cubic K2LiEuI6 (space group #225) by r2SCAN+rVV10 -> N(EF) with SOC 0.67 per eV per atom
RhAu5 (space group Amm2) by r2SCAN meta-GGA -> N(EF) with SOC 0.48 per eV per atom
orthorhombic CaAuInAl (space group #36) by r2SCAN meta-GGA -> N(EF) with SOC 0.28 per eV per atom
monoclinic NbPd2Au2 (space group #12) by r2SCAN meta-GGA -> N(EF) with SOC 0.36 per eV per atom
Ca2Au2Al (space group C2/c) by r2SCAN meta-GGA -> N(EF) with SOC 0.53 per eV per atom
tetragonal MgRhAu2 (space group #123) by r2SCAN meta-GGA -> N(EF) with SOC 0.53 per eV per atom
VAgSb (space group P4/nmm) by r2SCAN meta-GGA -> N(EF) with SOC 0.45 per eV per atom
cubic Y12Cu6Sn (space group #204) by r2SCAN meta-GGA -> N(EF) with SOC 0.75 per eV per atom